First-principles data

Cu2STe (space group I-42d) by BEEF-vdW → volume of the unit cell 351.1 Å³, number of atoms in the cell 16
GaNiSe2 (space group Pmm2) by MACE-MPA-0 (machine-learned potential) (remark: doubtful: it relaxed to a cell whose proportions differ from the given one's by over 8%) → cell volume (Z = 1) 85.14 Å³, volume per atom 21.28 Å³
Y2GeC (space group R-3m) by DFT-HSE06 → unit cell volume (hexagonal axes) 248.9 Å³, number of formula units Z 3
MoCrSc2N4 (space group Cc) by r²SCAN+U → unit-cell volume (32 atoms) 339.2 Å³, volume per atom 10.60 Å³
GaAlTe3 (space group Cc) by SevenNet-0 (machine-learned potential) → volume of the conventional unit cell 659.3 Å³, number of formula units Z 4, volume per atom 32.96 Å³
wurtzite GaAs (space group P63mc) by MACE-MPA-0 (machine-learned potential) → volume of the conventional unit cell (Z = 2) 94.81 Å³, volume per atom 23.70 Å³
TiNb5C3N3 (space group P3m1) by PET-OMat-S (machine-learned potential) → unit cell volume (Z = 1) 135.2 Å³
ZnZrO3 (space group Pnma) by DFT-r2SCAN → unit cell volume 229.1 Å³, number of formula units Z 4
Zn7HgS6Se2 (space group P3m1) by DFT-r2SCAN → conventional cell volume 337.3 Å³, number of formula units Z 1
TaFeO4 (space group P2/c) by DFT-r2SCAN → volume of the conventional unit cell (12 atoms) 131.1 Å³
CuAu-ordered InCuS2 (space group P-4m2) by revTPSS → unit cell volume 85.65 Å³, number of atoms in the cell 4
BaGe7P12 (space group R-3) by DFT-r2SCAN → unit cell volume (hexagonal axes) 1308 Å³, number of formula units Z 3
Ra4TeSeF4 (space group Cmmm) by DFT-r2SCAN → cell volume V (20 atoms) 560.9 Å³
Hg5BeSe4Te2 (space group P3m1) by r²SCAN+SOC → conventional cell volume 350.2 Å³, number of atoms in the cell 12
PtCa2Si (space group Cmcm) by DFT-r2SCAN → unit-cell volume (Z = 4) 350.2 Å³
Ga5P3As2 (space group I-4m2) by SOGGA → volume of the unit cell (20 atoms) 417.0 Å³, volume per atom 20.85 Å³
Sr2CaPBi (space group P4/mmm) by DFT (LDA) → volume of the conventional unit cell 168.1 Å³, number of formula units Z 1
NaSi (space group P-43n) by DFT-r2SCAN → unit cell volume (64 atoms) 1504 Å³
YTe2 (space group C2/m) by DFT-PBEsol → unit cell volume 349.9 Å³, number of formula units Z 4
Na6OTe2 (space group P-3m1) by DFT-r2SCAN → cell volume (Z = 1) 209.0 Å³, volume per atom 23.22 Å³
Ru4GeSi3 (space group R3) by PET-OMAD-S+D3(BJ) (machine-learned potential) → unit-cell volume (hexagonal axes) 306.1 Å³, number of formula units Z 3, volume per atom 12.75 Å³
C4H4GaI3N2 (space group P-1) by rVV10 → volume of the unit cell 535.8 Å³, number of atoms in the cell 28
InCdAgS3 (space group R3m) by DFT-r2SCAN → cell volume V (hexagonal axes) 414.7 Å³, number of atoms in the cell 18
Si3Ge2Sn (space group P3m1) by GFN1-xTB (tight binding) → unit cell volume (6 atoms) 144.7 Å³, volume per atom 24.12 Å³